Calculated properties

r2SCAN+rVV10 run on triclinic C12H10Cl2N6O8 in P-1, triclinic finished: mh* along a = 2.2 m0
DFT-r2SCAN run on monoclinic Ca3As2F in C2/c, monoclinic finished: m*h,b = 0.58 m0, mh at 32° to the (100) plane normal = 1.1 m0, hole effective mass mh* at 10° to the [10−1] axis = 5.8 m0
r2SCAN+rVV10 run on orthorhombic K8Bi2Se in Immm, orthorhombic finished: mh* along a = 1.0 m0, hole eff. mass (c direction) = 4.5 m0, m*h,b = 4.9 m0
r2SCAN+U run on TbCrO3 in Pnma finished: mh* along a = 3.3 m0, hole eff. mass (c direction) = 3.9 m0, m*h,b = 4.1 m0